{"formula": "Al4NiY", "sg": "Pmma", "xc": "r2SCAN", "resistivity times mean free path along worst axis [×10⁻¹⁶ Ω m²]": 23.9}
{"formula": "Ba3SnN", "sg": "P63/mmc", "case": "neutral Ba vacancy, 30-atom cell", "xc": "r²SCAN+rVV10", "density of states within about 0.4 eV of the Fermi level [states/eV per atom]": 0.909}